DFT results

Ba3Fe2TiO9 [P63mc] was studied in r2SCAN+U, where its energy above the convex hull equals 10 meV/atom and its mass density equals 6.07 g/cm³.
Within r2SCAN+rVV10, monoclinic K2InPuBr6 [P21/c, no. 14] is found to have an energy above the convex hull of 51 meV/atom, a cohesive energy of the solid of 3.41 eV atom⁻¹, a mass density of 4.33 g/cm³ and a spin-orbit-corrected formation energy per atom of -1.692 eV atom⁻¹.
orthorhombic KPuO3Cl [Cmcm, no. 63] was studied in r2SCAN+U, where its energy above the convex hull equals 86 meV/atom and its mass density equals 5.06 g/cm³.
Within r2SCAN+rVV10, KCuTe [P-6m2] is found to have an energy above the convex hull of 10 meV/atom, a cohesive energy of the solid of 3.20 eV atom⁻¹, a mass density of 4.53 g/cm³ and a spin-orbit-corrected formation energy per atom of -0.672 eV atom⁻¹.
Within r2SCAN meta-GGA, Cs4Ga5Al [C2] is found to have an energy above the convex hull of 53 meV/atom, a cohesive energy of the solid of 2.19 eV atom⁻¹ and a mass density of 3.13 g/cm³.
Within r2SCAN meta-GGA, monoclinic K2NpO4(O2) [C2/m, no. 12] is found to have an energy above the convex hull of 113 meV/atom, a cohesive energy of the solid of 4.58 eV atom⁻¹, a mass density of 4.01 g/cm³ and a spin-orbit-corrected formation energy per atom of -2.039 eV atom⁻¹.
In experiments on NaSbS2 (β, NaCl type, high-temperature modification, Fm-3m), the density is 3.6 g/cm³ (X-ray density). Within r2SCAN meta-GGA, alpha-sodium antimony disulfide is found to have an energy above the convex hull of 0.0 meV/atom, a cohesive energy of the solid of 3.19 eV atom⁻¹, a mass density of 3.56 g/cm³ and a spin-orbit-corrected formation energy per atom of -0.802 eV atom⁻¹.
orthorhombic AgTaP2O6(P2O7) [P212121, no. 19] was studied in r2SCAN meta-GGA, where its energy above the convex hull equals 0.0 meV/atom, its cohesive energy of the solid equals 5.52 eV atom⁻¹, its mass density equals 4.01 g/cm³ and its spin-orbit-corrected formation energy per atom equals -2.289 eV atom⁻¹.
orthorhombic RbLiPm2Se4 [Cmcm, no. 63] was studied in r2SCAN+rVV10 (remark: 4f levels left out), where its energy above the convex hull equals 0.0 meV/atom and its mass density equals 5.15 g/cm³.
Within r2SCAN+rVV10, orthorhombic KNaSrBr4 [Imma, no. 74] is found to have an energy above the convex hull of 58 meV/atom, a cohesive energy of the solid of 3.49 eV atom⁻¹ and a mass density of 3.28 g/cm³.
Within r2SCAN meta-GGA, orthorhombic K3PH6 [Cmc21, no. 36] is found to have an energy above the convex hull of 38 meV/atom, a cohesive energy of the solid of 2.21 eV atom⁻¹ and a mass density of 1.37 g/cm³.
tetragonal Ra3SiO5 [I4/mcm, no. 140] was studied in r2SCAN meta-GGA, where its energy above the convex hull equals 0.0 meV/atom, its cohesive energy of the solid equals 5.61 eV atom⁻¹, its mass density equals 8.01 g/cm³ and its spin-orbit-corrected formation energy per atom equals -3.023 eV atom⁻¹.
Within r2SCAN+rVV10, tetragonal Tl4Mg3Cl10 [I4/mmm, no. 139] is found to have an energy above the convex hull of 14 meV/atom, a cohesive energy of the solid of 3.41 eV atom⁻¹, a mass density of 4.80 g/cm³ and a spin-orbit-corrected formation energy per atom of -1.716 eV atom⁻¹.
rhombohedral TlAgB2Cl8 [R-3, no. 148] was studied in r2SCAN+rVV10, where its energy above the convex hull equals 4 meV/atom, its cohesive energy of the solid equals 3.49 eV atom⁻¹, its mass density equals 3.82 g/cm³ and its spin-orbit-corrected formation energy per atom equals -1.092 eV atom⁻¹.
Within r2SCAN+U, triclinic BaCr2(P2O7)2 [P-1, no. 2] is found to have an energy above the convex hull of 0.0 meV/atom and a mass density of 3.54 g/cm³.
Within r2SCAN+rVV10, monoclinic C8H12ClN3O3S [P21, no. 4] is found to have an energy above the convex hull of 207 meV/atom, a cohesive energy of the solid of 4.53 eV atom⁻¹ and a mass density of 1.67 g/cm³.
Within r2SCAN meta-GGA, monoclinic RbDy(CO3)2 [C2/c, no. 15] (remark: 4f levels left out) is found to have an energy above the convex hull of 0.0 meV/atom and a mass density of 4.54 g/cm³.
Experimentally, GaF3 (R-3c) has a cohesive energy of 4.35 eV per atom (heats of formation). Experimentally, GaF3 (rhombohedral, R-3c) has a density of 4.47 g/cm³. Within r2SCAN meta-GGA, cubic gallium trifluoride (GaF3) [Pm-3m, no. 221] is found to have an energy above the convex hull of 29 meV/atom, a cohesive energy of the solid of 4.24 eV atom⁻¹ and a mass density of 3.96 g/cm³.
triclinic C20H20MnN2O8 [P-1, no. 2] was studied in r2SCAN+rVV10, where its energy above the convex hull equals 194 meV/atom, its cohesive energy of the solid equals 5.03 eV atom⁻¹ and its mass density equals 1.72 g/cm³.
triclinic C4H10CaN2O5 [P-1, no. 2] was studied in r2SCAN+rVV10, where its energy above the convex hull equals 86 meV/atom, its cohesive energy of the solid equals 4.56 eV atom⁻¹ and its mass density equals 1.87 g/cm³.
Within r2SCAN+U, tetragonal NbMo2O6 [P42nm, no. 102] is found to have an energy above the convex hull of 10 meV/atom and a mass density of 5.94 g/cm³.
Ag2H2P2O7 [Fddd] was studied in r2SCAN meta-GGA, where its energy above the convex hull equals 0.0 meV/atom, its cohesive energy of the solid equals 4.42 eV atom⁻¹ and its mass density equals 4.35 g/cm³.
elpasolite Cs2NaEuCl6 was studied in r2SCAN+rVV10, where its energy above the convex hull equals 0.0 meV/atom, its cohesive energy of the solid equals 3.67 eV atom⁻¹ and its mass density equals 3.52 g/cm³.
Within r2SCAN+rVV10, hexagonal ordered BaTe0.5S0.5 [P63/mmc, no. 194] is found to have an energy above the convex hull of 61 meV/atom, a cohesive energy of the solid of 4.73 eV atom⁻¹, a mass density of 4.78 g/cm³ and a spin-orbit-corrected formation energy per atom of -2.217 eV atom⁻¹.
double half-Heusler Ti2FeNiSb2 [I-42d] was studied in r2SCAN meta-GGA, where its energy above the convex hull equals 0.0 meV/atom, its cohesive energy of the solid equals 4.54 eV atom⁻¹, its mass density equals 7.42 g/cm³ and its spin-orbit-corrected formation energy per atom equals -0.573 eV atom⁻¹.
Within r2SCAN+rVV10, monoclinic Ag3IBr6 [P21, no. 4] is found to have an energy above the convex hull of 60 meV/atom, a cohesive energy of the solid of 2.22 eV atom⁻¹, a mass density of 5.04 g/cm³ and a spin-orbit-corrected formation energy per atom of -0.234 eV atom⁻¹.
orthorhombic CsUPuO6 [Imma, no. 74] was studied in r2SCAN meta-GGA, where its energy above the convex hull equals 33 meV/atom, its cohesive energy of the solid equals 5.96 eV atom⁻¹, its mass density equals 6.80 g/cm³ and its spin-orbit-corrected formation energy per atom equals -3.094 eV atom⁻¹.
monoclinic PdTiSe2 [C2/m, no. 12] was studied in r2SCAN+rVV10, where its energy above the convex hull equals 149 meV/atom, its cohesive energy of the solid equals 4.54 eV atom⁻¹ and its mass density equals 5.98 g/cm³.
Within r2SCAN meta-GGA, monoclinic Na3NpV2S6 [C2/m, no. 12] is found to have an energy above the convex hull of 0.0 meV/atom, a cohesive energy of the solid of 4.44 eV atom⁻¹, a mass density of 4.20 g/cm³ and a spin-orbit-corrected formation energy per atom of -1.544 eV atom⁻¹.
Within r2SCAN+U+rVV10, triclinic RbTl2TiCl6 [P-1, no. 2] is found to have an energy above the convex hull of 29 meV/atom, a mass density of 4.20 g/cm³ and a spin-orbit-corrected formation energy per atom of -1.646 eV atom⁻¹.
orthorhombic Cd4PoSe3 [Pmm2, no. 25] was studied in r2SCAN+rVV10, where its energy above the convex hull equals 17 meV/atom, its cohesive energy of the solid equals 2.59 eV atom⁻¹, its mass density equals 6.10 g/cm³ and its spin-orbit-corrected formation energy per atom equals -0.578 eV atom⁻¹.
Within r2SCAN meta-GGA, monoclinic Ga(SO4)F [C2/c, no. 15] is found to have an energy above the convex hull of 0.0 meV/atom, a cohesive energy of the solid of 4.44 eV atom⁻¹ and a mass density of 3.91 g/cm³.